DFT results

## yttrium nickel nitride YNiN in No. 131
r2SCAN results
total spin moment: 0.00 μB per formula unit